Calculated properties

CoNiB in No. 127, (101)-oriented surface by r²SCAN => work function 4.66 eV
Ni3Pd11Sb2 in No. 59, (100)-oriented surface by r²SCAN => work function 4.78 eV